Calculated properties

Within r2SCAN+rVV10, amorphous GeSbTeSe (atomic ratio Ge:Sb:Te:Se = 28:27:23:22) (remark: a learned potential made the glass) is found to have a mass per unit volume of 5.471 g/cm3, an elastic modulus (E) of 28.385 GPa, a mean coordination number ⟨r⟩ of 2.910, an average bond distance of 2.678 Å and a per-atom formation energy of -0.010 eV per atom.

Within rev-vdW-DF2, trigonal Pb2La4I2Cl (P-3m1) is found to have a crystal density of 6.50 g/cm3, a formation energy ΔEcp relative to the most competing phases of 56 meV/atom and a DOS at the Fermi level of 0.35 per eV per atom.

YSb3S6 (Pmn21) was studied in DFT-r2SCAN, where its crystal density equals 4.29 g/cm3, its formation energy ΔEcp relative to the most competing phases equals 20 meV/atom and its cohesion energy equals 3.76 eV per atom.

Within r2SCAN+rVV10, rhombohedral NaTaN2 (R-3m) is found to have a crystal density of 8.18 g/cm3, a formation energy ΔEcp relative to the most competing phases of -174 meV/atom and a cohesion energy of 5.93 eV per atom.

Within r2SCAN+rVV10, ScVAsSe2 (P21/m) is found to have a crystal density of 5.02 g/cm3, a formation energy ΔEcp relative to the most competing phases of 235 meV/atom and a cohesion energy of 4.63 eV per atom.

amorphous Zr–Ti–Hf–Nb–O (18.8 at.% Zr, 8.6 at.% Ti, 4 at.% Hf, 1.7 at.% Nb and 66.9 at.% O) was studied in r2SCAN+rVV10 (remark: a learned potential made the glass), where its mass per unit volume equals 5.595 g/cm3, its elastic modulus (E) equals 134.390 GPa, its ⟨CN_cation⟩ equals 6.345, its average bond distance equals 2.080 Å and its per-atom formation energy equals -3.539 eV per atom.

trigonal potassium tetratitanate (P-3c1) was studied in r2SCAN+rVV10, where its crystal density equals 3.59 g/cm3 and its cohesion energy equals 6.25 eV per atom.

amorphous Hf–Zr–La–O–N (22.5 at.% Hf, 10.8 at.% Zr, 5.4 at.% La, 34.3 at.% O and 27 at.% N) was studied in r2SCAN+rVV10 (remark: a learned potential made the glass), where its mass per unit volume equals 8.081 g/cm3, its elastic modulus (E) equals 134.962 GPa, its ⟨CN_cation⟩ equals 5.949, its average bond distance equals 2.200 Å and its per-atom formation energy equals -2.785 eV per atom.

Within r2SCAN+rVV10, amorphous Si82Mg18 oxide (remark: a learned potential made the glass) is found to have a mass per unit volume of 2.373 g/cm3, an elastic modulus (E) of 73.447 GPa, a ⟨CN_cation⟩ of 4.099, an average bond distance of 1.704 Å and a per-atom formation energy of -2.957 eV per atom.

Within r2SCAN+rVV10, Hf2Si3Bi2 (P21/m) is found to have a crystal density of 9.64 g/cm3, a formation energy ΔEcp relative to the most competing phases of 104 meV/atom, a cohesion energy of 5.10 eV per atom and a DOS at the Fermi level of 0.41 per eV per atom.

tetragonal Ag2CuSbTe4 (I-42m) was studied in r2SCAN+rVV10, where its crystal density equals 6.16 g/cm3, its formation energy ΔEcp relative to the most competing phases equals 78 meV/atom, its cohesion energy equals 2.92 eV per atom and its DOS at the Fermi level equals 0.32 per eV per atom.

tetragonal SrCe2Se4 (I-42d) was studied in DFT-r2SCAN, where its crystal density equals 6.01 g/cm3, its formation energy ΔEcp relative to the most competing phases equals -15 meV/atom and its cohesion energy equals 5.12 eV per atom.

rhombohedral Ba6SrI14 (R-3) was studied in DFT-r2SCAN, where its crystal density equals 4.49 g/cm3, its formation energy ΔEcp relative to the most competing phases equals 18 meV/atom and its cohesion energy equals 3.56 eV per atom.

Mg3ZrRh4 (R-3m) was studied in DFT-r2SCAN, where its crystal density equals 7.726 g/cm3, its average distance from each atom to its closest neighbor equals 2.678 Å, its a-axis lattice constant equals 4.451 Å, its lattice parameter c equals 21.64 Å and its mean Zr-site bond distance (CN = 8) equals 2.712 Å.

orthorhombic FePtSi (Pnma) was studied in DFT-r2SCAN, where its crystal density equals 11.24 g/cm3, its formation energy ΔEcp relative to the most competing phases equals 83 meV/atom, its cohesion energy equals 5.43 eV per atom and its DOS at the Fermi level equals 0.31 per eV per atom.

rhombohedral CsNdSe2 (R-3m) was studied in r2SCAN+rVV10, where its crystal density equals 5.28 g/cm3 and its formation energy ΔEcp relative to the most competing phases equals -118 meV/atom.

Mg2V2O7 (C2/c) was studied in DFT-r2SCAN, where its crystal density equals 2.98 g/cm3, its formation energy ΔEcp relative to the most competing phases equals 9 meV/atom and its cohesion energy equals 5.74 eV per atom. Experiment gives Mg2V2O7 (triclinic, P-1) a density of 3.26 g/cm³ (calculated from X-ray cell).

HfTi2O6 (Pbcn) (no spin) was studied in r2SCAN+rVV10, where its crystal density equals 6.58 g/cm3 and its cohesion energy equals 7.27 eV per atom.

Within DFT-r2SCAN, amorphous Co74Zr19Mo7 (remark: a learned potential made the glass) is found to have a mass per unit volume of 8.444 g/cm3 and a per-atom formation energy of 0.015 eV per atom.

trigonal Pb3Cd3S2Se4 (P-3m1) was studied in DFT-PBEsol, where its crystal density equals 7.650 g/cm3, its average distance from each atom to its closest neighbor equals 2.869 Å, its a-axis lattice constant equals 4.092 Å, its lattice parameter c equals 20.04 Å and its mean Cd-site bond distance (CN = 6) equals 2.832 Å.

Within DFT-r2SCAN, rhombohedral Ga2Al10O17 (R3m) is found to have a crystal density of 3.62 g/cm3 and a cohesion energy of 6.11 eV per atom.

Within DFT-r2SCAN, Sr2AlNbO6 (Fm-3m) (+1.6% uniaxial strain along [110]) is found to have a crystal density of 5.453 g/cm3, an average distance from each atom to its closest neighbor of 2.088 Å, a shortest Sr nearest-neighbour distance of 2.747 Å, a distance from Sr to its farthest first-shell neighbor of 2.798 Å and a mean lateral strain ε_lat of -0.357 %.

trigonal In7Se2S7 (P3m1) was studied in r2SCAN+rVV10, where its crystal density equals 5.02 g/cm3, its formation energy ΔEcp relative to the most competing phases equals 36 meV/atom, its cohesion energy equals 3.54 eV per atom and its DOS at the Fermi level equals 0.06 per eV per atom.

Within DFT-r2SCAN, amorphous FeBP (atomic ratio Fe:B:P = 83:12:5) (remark: a learned potential made the glass) is found to have a mass per unit volume of 7.301 g/cm3, a mean coordination number ⟨r⟩ of 12.18, an average bond distance of 2.509 Å and a per-atom formation energy of 0.023 eV per atom.

monoclinic GeVCSn (Cc) (at 5 GPa) was studied in DFT-r2SCAN, where its crystal density equals 6.972 g/cm3, its average distance from each atom to its closest neighbor equals 2.032 Å and its mean V-site bond distance (CN = 2) equals 1.927 Å.

orthorhombic TaIr (Pmma) was studied in DFT-r2SCAN, where its crystal density equals 19.43 g/cm3, its cohesion energy equals 8.15 eV per atom and its DOS at the Fermi level equals 0.80 per eV per atom.

trigonal Mg2CdZnS4 (P3m1) was studied in DFT-HSE06, where its crystal density equals 3.250 g/cm3, its average distance from each atom to its closest neighbor equals 2.426 Å, its a-axis lattice constant equals 4.000 Å, its lattice parameter c equals 13.08 Å and its mean Cd-site bond distance (CN = 4) equals 2.520 Å.

cubic Rb3KLi2Fe2F12 (Pn-3m) was studied in DFT-r2SCAN, where its crystal density equals 3.99 g/cm3, its formation energy ΔEcp relative to the most competing phases equals 3 meV/atom and its cohesion energy equals 4.27 eV per atom.

cubic Fe2RuPd (Fm-3m) was studied in DFT-r2SCAN, where its crystal density equals 9.85 g/cm3, its formation energy ΔEcp relative to the most competing phases equals 37 meV/atom, its cohesion energy equals 4.96 eV per atom and its DOS at the Fermi level equals 0.41 per eV per atom.

amorphous AsSeS (atomic ratio As:Se:S = 5:51:44) was studied in r2SCAN+rVV10 (remark: a learned potential made the glass), where its volumetric mass density equals 3.31 g/cm3.

Within DFT-r2SCAN, BaSr3Pd2O4F4 (P4mm) is found to have a crystal density of 5.76 g/cm3.

tetragonal Pt17Zn4Sb2S (P4mm) (no spin) was studied in DFT-r2SCAN, where its crystal density equals 17.19 g/cm3, its cohesion energy equals 4.90 eV per atom and its DOS at the Fermi level equals 0.457 per eV per atom.